Computed values

Compound	Space group	System	Functional	Calculated electronic band gap [eV]	measured
monoclinic Rb3GdBr6	C2	-	hybrid DFT (HSE06)	5.60	-
La3NbO7	Cmcm	+2.4% uniaxial strain along [010]	DD-PBE0	4.79	unstrained La3NbO7 (phase not stated): band gap 3.9 eV (powder)
CsAgSrCl4	P21/m	-	hybrid DFT (HSE06)	4.73	-
triclinic CdAlI4	P-1	-	hybrid DFT (HSE06)	3.22	-
InGaSe3	P61	-	r²SCAN+rVV10	1.87	-
orthorhombic CuInZrTe2S	Cmcm	-	hybrid DFT (HSE06)	0.38	-
trigonal RbMgRuBr6	P312	-	r²SCAN+rVV10	0.50	-
monoclinic RbLaW2O8	C2/m	-	hybrid DFT (HSE06)	5.22	-
ZrTiSe4	C2/m	-	HISS	0.78	-
Rb2InBiCl6	R3	-	GW (G₀W₀@PBE)	3.85	-
monoclinic Zr2PtPd	P21/m	-	DFT (PBEsol)	0.00	-
W0.143Mo0.857Se2	R3m	random substitutional alloy	hybrid DFT (HSE06)	1.42	-